r²SCAN run on CaPd5Ga7 [Imm2] finished: shortest Ga–Ga distance = 2.48 Å, minimum palladium–gallium bond distance d_min = 2.50 Å, minimum calcium–gallium bond distance d_min = 2.96 Å
r2SCAN+U run on Mg14NiFeO16 [Pmmm] finished: elastic stiffness C11 = 322 GPa, elastic stiffness C12 = 98.7 GPa, elastic stiffness C13 = 99.6 GPa, elastic stiffness C22 = 312 GPa, elastic stiffness C23 = 95.8 GPa, elastic stiffness C33 = 311 GPa